Computed values

## tetragonal Ba2Nb5O9 (001) on hexagonal LiO (10-10)
r2SCAN+rVV10 with HSE06 band edges results
remark: this method failed a lab check: a barrier's change between two metals on one substrate
Schottky barrier Φn: 3.25 eV
Schottky barrier Φp: 1.11 eV